DFT results

According to DFT (r2SCAN), RhRuO₄ (rhodium ruthenium oxide) (space group Cmmm, No. 65) has an interband imaginary permittivity ε″ at 3 eV of 9.1 and an interband imaginary permittivity ε″ at 5 eV of 5.6.